We ran r2SCAN on Ti8C5 in No. 166 and found that its √⟨u²⟩ per Cartesian component for Ti at 0 K is 0.037 angstrom and its √⟨u²⟩ per Cartesian component for C at 0 K is 0.052 angstrom.